Simulation summary

Within r2SCAN + spin-orbit coupling, free holes in omeiite (OsAs2) (remark: The undoped crystal's own electrons and holes change the coefficient by 10 μV/K or more up to 10¹⁸ per cm³ at 600 K and up to 10¹⁹ at 900 K, and the second set's often at heavier doping and lower temperature too. Those values, of which some even have their sign reversed, hang on the gap, and on giving electrons and holes the same relaxation time. r2SCAN usually makes a gap too narrow. HSE06 gives these bands a gap of 1.20 eV) is found to have a S at carrier concentration 1e+18 cm⁻³ and T = 600 K of 631 uV/K, a S at carrier concentration 1e+19 cm⁻³ and T = 600 K of 522 uV/K, a S at carrier concentration 1e+20 cm⁻³ and T = 600 K of 326 uV/K and a S at carrier concentration 1e+21 cm⁻³ and T = 600 K of 143 uV/K.
Within r²SCAN, Ba2MgPt4In3 in P-4m2, No. 115 is found to have a hyperbolic bandwidth of 0.00 eV and an absorptive part ε2 of the interband dielectric function averaged from 800 to 2500 nm of 34.
Within HSE06 + spin-orbit coupling, CdS0.3125Se0.6875/MgSe0.6875Te0.3125 on GaSb(110) is found to have a conduction band discontinuity ΔEc (positive if higher in MgSe0.6875Te0.3125) of 1.273 eV, a valence band discontinuity ΔEv (positive if higher in CdS0.3125Se0.6875) of 0.078 eV, a calculated band gap of CdS0.3125Se0.6875 of 1.473 eV and a calculated band gap of MgSe0.6875Te0.3125 of 2.824 eV.
CrVO4 in Cc, No. 9 (transition: Curie) was studied in r2SCAN+U fit to orders, where its MFA Curie temperature from a fit to different magnetic orderings equals 93 K, its Weiss constant from a fit to ordered spin states equals 93 K, its magnon band width W_mag (fit to spin configurations) equals 29 meV and its magnon stiffness by total-energy mapping analysis equals 41 meV Å².
Within r2SCAN+rVV10, Im-3m Na(100) on P63/mmc BaNiO3(11-20) is found to have a d_min (film–substrate) of 2.23 Å and an interfacial dipole of -1.65 eV.
Within GGA-PBEsol, Zr3Rh2Ga4 in P-6 (at 8 GPa) is found to have a volume per atom of 16.0 Å³ per atom.
Pt3Zn2 in P4/mmm was studied in r²SCAN, where its volume-normalized absorption cross section of a small nanosphere in water (400–700 nm) equals 19 μm²/μm³ and its volume-normalized absorption cross section of a small nanosphere in water (700–1350 nm) equals 4.7 μm²/μm³.
Within AMSET without the carriers' screening of phonons (r2SCAN's bands fitted to HSE06's, with spin-orbit coupling), CuMg2GaTe4 in I-42m, No. 121 is found to have a ratio of POP to total scattering rate for holes in the pristine crystal at T = 600 K of 96 %, a p-type power factor anisotropy at 600 K (AMSET, best-axis peak over worst-axis value at the same doping) of 1.1, a peak thermoelectric power factor (PF) for holes along the most favorable axis calculated with AMSET at 600 K of 14.6 μW/(cm K²), a p-type conductivity at p = 10¹⁹ cm⁻³ and 600 K (AMSET) of 34 S/cm and a μp from AMSET at 600 K and 10¹⁹ holes/cm³ of 21 cm²/(V s).
Rb3Sc(BO3)2 in Fd-3m, No. 227 was studied in r²SCAN, where its B0 equals 52 GPa.
Ca3PtAl3Ge2 in P-62m, No. 189 was studied in r²SCAN, where its volume-normalized absorption cross section of a small nanosphere in water (400–700 nm) equals 14 μm²/μm³ and its volume-normalized absorption cross section of a small nanosphere in water (700–1350 nm) equals 3.4 μm²/μm³.
The (11-1) surface of ruarsite (RuAsS) in P21/c was studied in r2SCAN+rVV10 (remark: may be polar), where its specific surface energy equals 1.69 J/m2.
Na2AgSn in F-43m, No. 216 was studied in LDA, where its density of states N(E) averaged over approximately EF ± 0.2 eV equals 0.370 states/eV per atom, its mean magnitude of the group velocity on the Fermi surface equals 7.322 10⁵ m/s, its GH equals 19.28 GPa, its Hill-averaged Young's modulus equals 50.39 GPa, its C11 equals 57.35 GPa and its C12 equals 36.56 GPa.